Formula	Symmetry	Case	Theory	Result
FePt2Ni	P4/mmm	-0.5% biaxial strain in the (001) plane	HSE06	lowest optical phonon frequency at Γ (imaginary shown as negative) 101.8 cm^-1
CsO	Cmce	+0.75% uniaxial strain along [010]	GAM	lowest optical phonon frequency at Γ (imaginary shown as negative) 31.26 cm^-1; mean clamped-ion dielectric constant 3.229; directionally averaged long-wavelength refractive index 1.797
NbRhSi	F-43m	-	PBEsol	lowest optical phonon frequency at Γ (imaginary shown as negative) 251.4 cm^-1; birefringence Δn (ne − no) 0.000
RuIr8	I4/mmm	-	PBEsol	lowest optical phonon frequency at Γ (imaginary shown as negative) 118.6 cm^-1
Ge3S5Se	Cm	-	rVV10	lowest optical phonon frequency at Γ (imaginary shown as negative) 60.82 cm^-1
Ca4PbTe5	I4/mmm	-	r2SCAN	lowest optical phonon frequency at Γ (imaginary shown as negative) 29.16 cm^-1; mean clamped-ion dielectric constant 8.347; directionally averaged long-wavelength refractive index 2.889
ordered Cd0.25Hg0.25Zn0.5S	I-4	lattice fixed to that of CdHgZn2Se4	r2SCAN	lowest optical phonon frequency at Γ (imaginary shown as negative) 40.11 cm^-1
BaNiO2	P3121	-	SevenNet-0 (machine-learned potential)	lowest optical phonon frequency at Γ (imaginary shown as negative) 78.74 cm^-1
CsNbO3	P4mm	-	MACE-MPA-0 (machine-learned potential)	lowest optical phonon frequency at Γ (imaginary shown as negative) 74.66 cm^-1
CaLiLuIn	F-43m	-	optB86b-vdW	lowest optical phonon frequency at Γ (imaginary shown as negative) 100.0 cm^-1
InBi	P4/nmm	+2.4% biaxial strain in the (001) plane, other dimensions held	HSE06	lowest optical phonon frequency at Γ (imaginary shown as negative) 38.65 cm^-1
Ru2PtAl3	P4/mmm	-	PBEsol	lowest optical phonon frequency at Γ (imaginary shown as negative) 89.03 cm^-1; ρph(300 K) in the ab plane 8.028 micro-ohm cm; 300 K lattice-scattering resistivity along c 12.21 micro-ohm cm; electron mean free path λ (300 K) 15.50 nm
ordered MgSe0.5Te0.5	R-3m	-	PBEsol	lowest optical phonon frequency at Γ (imaginary shown as negative) 78.44 cm^-1
LaPd4Al3	R-3m	-	SG4	lowest optical phonon frequency at Γ (imaginary shown as negative) 77.34 cm^-1
double perovskite Ba2ScNbO6	Fm-3m	at 16 GPa	r2SCAN	lowest optical phonon frequency at Γ (imaginary shown as negative) 92.88 cm^-1
Ti3TaGe2	P-3m1	-	PBEsol	lowest optical phonon frequency at Γ (imaginary shown as negative) 124.2 cm^-1; ρph(300 K) in the ab plane 69.35 micro-ohm cm; 300 K lattice-scattering resistivity along c 28.27 micro-ohm cm; electron-phonon coupling strength λ 0.395; electron mean free path λ (300 K) 3.856 nm